compound  symmetry  system  functional  calculated E_gap [eV]
K4LiCuAsSb  Cm  -  r2SCAN+rVV10  1.3
BrF₂IRb₂  Cmcm  -  HSE06  3.1
Cs₂CuF₄  Cmce  -  HSE06  5.1
Ba5In3  P4/ncc  -  r²SCAN  0.0
BaO₆SnV₂  P4/mmm  -  WC  0.0
Cs₂F₆PbPd  Fm3̄m  -  HSE06  3.2
NaO₅PZr  C2/c  -  DD-RSH-CAM  7.9
Se₂SnTe₂Zr  P2/m  at the lattice parameters of TiSnSe₂Te₂  HSE06+D3(BJ)  0.0
Cu₂S₃Sc  C2/m  -  HSE06  0.0
Ge₂Sb₂Se₅  P3̄m1  -  HSE06  0.0
AgRbSe₂TeZr  Cmcm  -  HSE06  0.4
Cs₄NpPu₃Se₈  R3̄m  -  HSE06  1.8
CdCu₂S₂Se₂Si  Fmm2  -  PBEsol  0.7
Hf3Zr6Ti3Fe2Se4  P31m  at 6 GPa  HSE12+SOC  0.0
MoV₁₁  Immm  under uniaxial strain of -0.75% in the [010] direction  HSE06  0.0
Mg₂O₄Ti  Imma  at a pressure of 16 GPa  GAM  3.4